[DFT-r2SCAN] CaAcPH2 in Cmcm: ⟨q_Bader⟩(Ca) = 1.42 e, ⟨q_Bader⟩(Ac) = 1.94 e, ⟨q_Bader⟩(P) = -1.90 e, ⟨q_Bader⟩(H) = -0.73 e
[r2SCAN+rVV10 with HSE06 band edges] P4/mbm Hf3Si2(100) on Fd-3m La2Zr2O7(110) (remark: this method failed a lab check: a barrier's change between two metals on one substrate): φBn = 1.59 eV, φBp = 3.96 eV
[r2SCAN+rVV10] C2H7O8PSr in P21/c, no. 14: O 2p orbital occupancy per atom = 4.9, VBM-referenced center of mass of the occupied O 2p partial DOS = -3.06 eV
[r2SCAN+SOC] Ba3 O6 Y2 in I4/mmm, no. 139, holes: thermoelectric power (TEP) at 600 K with doping of 1e+18 per cubic centimetre = 704 uV/K, thermoelectric power (TEP) at 600 K with doping of 1e+19 per cubic centimetre = 506 uV/K, thermoelectric power (TEP) at 600 K with doping of 1e+20 per cubic centimetre = 314 uV/K, thermoelectric power (TEP) at 600 K with doping of 1e+21 per cubic centimetre = 165 uV/K
[r2SCAN with HSE06 band edges] Ca1 F1 N1 Sr1 in R3m, no. 160, V_Ca: PL FWHM (300 K, electron capture, initial charge -1) = 0.46 eV
[DFT-r2SCAN] Ag6 F12 La1 in R-3, no. 148: theoretical bandgap = 0.15 eV
[r2SCAN+rVV10] I6 Na1 Pu1 Tl2 in R3, no. 146: Pu spin moment magnitude (with SOC) = 4.75 μB, total spin moment (SOC included) = 4.87 μB per formula unit
[DFT-r2SCAN] AlB2-type CrB2: worst-axis ρ0λ = 14.2 ×10⁻¹⁶ Ω m²
[DFT-r2SCAN] amorphous HfSiO4, Ti_Hf, site average (remark: the same calculation in HSE06 failed its lab check; a learned potential made the glass): (0/+1) thermodynamic transition level above the valence band edge = -0.07 eV, (-1/0) thermodynamic transition level above the valence band edge = 3.31 eV, (-2/-1) thermodynamic transition level above the valence band edge = 4.66 eV
[r2SCAN+rVV10] NaGaSe2 in I4/mcm: ρ = 4.60 g/cm³, E_compound − E_competing phases = 10 meV/atom, atomization energy per atom = 3.39 eV/atom
[r2SCAN shifted to the HSE06 gap] B10 H10 Li2 in P6422, no. 181: no(589 nm) = 1.83, refractive index n in the crystallographic c direction at λ = 589 nm = 1.80
[HSE06+SOC] O1 Sn1 in Pmn21, no. 31, holes: maximum PF/τ at 300 K = 9.3 ×10¹⁰ W/(m K² s), maximum PF/τ at 600 K = 23 ×10¹⁰ W/(m K² s), maximum PF/τ at 900 K = 43 ×10¹⁰ W/(m K² s)
[r2SCAN+rVV10] amorphous C:H (28 at.% H, 1.817 g/cc) (remark: a learned potential made the glass): elastic modulus (E) = 128 GPa, average coordination number = 3.17, bond length (mean) = 1.435 Å, per-atom formation energy = 0.266 eV/atom, pressure (−Tr(σ)/3) = 1.2 GPa
[r2SCAN+rVV10] H4 I5 U1 in I4, no. 79: atomic volume = 35.2 Å^3/atom
[r2SCAN+SOC] ZnVO3F in P21/m, electrons (remark: The electrons are so heavy that they may hop rather than move in bands, which the calculation assumes): thermoelectric power (TEP) at 900 K with doping of 1e+18 per cubic centimetre = -863 uV/K, thermoelectric power (TEP) at 900 K with doping of 1e+19 per cubic centimetre = -665 uV/K, thermoelectric power (TEP) at 900 K with doping of 1e+20 per cubic centimetre = -467 uV/K, thermoelectric power (TEP) at 900 K with doping of 1e+21 per cubic centimetre = -271 uV/K
[r2SCAN+SOC] Dy1 Li3 Sb2 in P-3m1, no. 164 (remark: The undoped crystal's own electrons and holes change the coefficient by 10 μV/K or more up to 10¹⁹ per cm³ at 300 K, up to 10²⁰ at 600 K and up to 10²⁰ at 900 K, and the second set's often at heavier doping and lower temperature too. Those values, of which some even have their sign reversed, hang on the overlap, and on giving electrons and holes the same relaxation time. r2SCAN can close a real gap. In the DFT code and without spin-orbit coupling, HSE06 gives these bands a gap of 0.12 eV): Sa (undoped, 300 K) = -103 uV/K, Sa (undoped, 600 K) = -111 uV/K, Sa (undoped, 900 K) = -102 uV/K, intrinsic Seebeck coefficient along the c axis at 300 K = 33 uV/K, intrinsic Seebeck coefficient along the c axis at 600 K = 54 uV/K, intrinsic Seebeck coefficient along the c axis at 900 K = 66 uV/K